Computed values

With r2SCAN meta-GGA, we obtain for LiAgPtF6 in P-31c a mean Bader effective charge QB of Li of 0.92 e, a mean Bader effective charge QB of Ag of 0.89 e, a mean Bader effective charge QB of Pt of 1.99 e and a mean Bader effective charge QB of F of -0.63 e.